Computed values

formula	space group	case	theory	result
Y2PtSi3	P6/mmm	Cu substituting for Pt, 1 in 4	HSEsol	electronic DOS in a window of about ±0.4 eV centered on the Fermi energy 0.280 states/eV per atom
La₃Rh₂ZnGa₂	Amm2, orthorhombic	-	HSE06 hybrid DFT	electronic DOS in a window of about ±0.4 eV centered on the Fermi energy 0.594 states/eV per atom
Ag₁₀AlCd	C2/m, monoclinic	-0.75% biaxial strain in the (010) plane	r2SCAN meta-GGA	electronic DOS in a window of about ±0.4 eV centered on the Fermi energy 0.264 states/eV per atom; strain energy per atom 0.870 meV per atom; ⟨σ∥⟩ (tension positive) -1.096 GPa
Sr₂Au₆AgZn	C2/m, monoclinic	neutral Au vacancy (V_{Au}) (site 2 of 2), 30-atom cell	DFT (PBEsol)	electronic DOS in a window of about ±0.4 eV centered on the Fermi energy 0.370 states/eV per atom